First-principles data

crystal; space group; system; theory; remark; result
CaSiN2; Pbca; Al on Si's site, site 8c at 0.18 0.23 0.44; r2SCAN with HSE06 band edges; further charges may be stable; "charge-state transition level (0/−1) referenced to the VBM 0.66 eV; charge-state transition level (0/−1) under the CBM 4.08 eV"
AlIn2Sb3; #119; O on the Sb site, Wyck. 4f, x/a = 0, y/b = 0.5, z/c = 0.58; r2SCAN+rVV10 with HSE06 band edges; -; "charge-state transition level (+1/−1) referenced to the VBM 0.27 eV; charge-state transition level (+1/−1) under the CBM 0.67 eV"